Calculated properties

According to r²SCAN, SrCuGa₂Al (I-4m2) has an Al 3p orbital occupancy per atom of 2.3 and a normalized first moment of the occupied Al 3p projected density of states about E_F of -3.36 eV.

At the r2SCAN shifted to the HSE06 gap level, LiTl(CO₃)₂ (R-3) shows an ordinary refractive index at 589 nm of 2.02 and a refractive index at 589 nm for light polarized along c of 1.73.

According to GGA-PBEsol, Zr2CrZn (P4/mmm) has a lowest zone-centre optic mode frequency (negative when imaginary) of 114.7 cm^-1.

At the PET-OMat-S (machine-learned potential) level, MnFe₆Ni₇ (P4/mmm) shows a formation energy per atom of -0.05 eV/atom.